Calculated properties

GeSb2SeTe3 in Pm
functional: rev-vdW-DF2
unit cell volume (14 atoms): 418.9 Å³

Mo5Ge3 in P63/mcm, hexagonal
functional: B3LYP
unit cell volume (Z = 2): 250.7 Å³